Calculated properties

Task: estimate the r2SCAN result for Ag₂Au₆Si in P6̄2m.
Answer: mean Bader basin volume V_Bader of Ag 15.4 Å³, mean Bader basin volume V_Bader of Au 19.0 Å³ and mean Bader basin volume V_Bader of Si 11.6 Å³

Task: estimate the r2SCAN result for Hf₃Pd₂Cu in P4/mmm.
Answer: V_zz at the Pd nucleus -2.36 ×10²¹ V/m², asymmetry parameter of the electric field gradient at Pd 0.00, Pd NQCC (absolute value) 37.7 MHz, max. NQR freq. (Pd) 11.3 MHz, V_zz at the Cu nucleus 2.34 ×10²¹ V/m² and asymmetry parameter of the electric field gradient at Cu 0.00

Q: What does r2SCAN give for BaCu₃InS₄ in Ama2?
A: The band gap pressure coefficient is 42.4 meV/GPa, the calculated volume deformation potential of the band gap a_V is -2.48 eV, the calculated volume deformation potential of the minimum direct band gap is -1.74 eV and the bulk modulus is 58.6 GPa.

Task: estimate the LDA result for MgMnTeO₆ in P312 (remark: not the ground state).
Answer: average volume per atom 10.3 Å³ per atom

Task: estimate the PBEsol result for Cu3Te2 in Cmcm.
Answer: average volume per atom 18.2 Å³ per atom

Task: estimate the r2SCAN result for ScVO4 in P2/c.
Answer: E_f -3.12 eV atom⁻¹

Q: What does r2SCAN+rVV10 with HSE06 band edges give for As on Ge's site in cristobalite-like GeSe2 in I-42d (in the growth that favours it most)?
A: The defect formation energy at mid-gap is 0.88 eV.

Task: estimate the r2SCAN result for LaAs2P in Pm.
Answer: interband contribution to ε_2 at 3 eV 14 and interband contribution to ε_2 at 5 eV 11

Task: estimate the r2SCAN result for Ru2ZrAl in Fm-3m.
Answer: compression modulus 203 GPa

Q: What does PBEsol+DMFT give for Co₅Pd in P3̄m1 (at 10 GPa)?
A: The maximum long-time d-shell magnetic moment in the paramagnetic phase is 0.974 μ_B, the maximum equal-time d-shell moment is 1.680 μ_B and the quasiparticle mass renormalisation is 2.323.

Task: estimate the MACE-MPA-0 (machine-learned potential) result for ZrFe₄Co in R3m.
Answer: compression modulus 164 GPa

Q: What does optPBE-vdW give for CoIn₂Cu in P4/mmm (remark: not the ground state)?
A: The lowest ω_opt(Γ) (< 0 if imaginary) is 89.25 cm-1.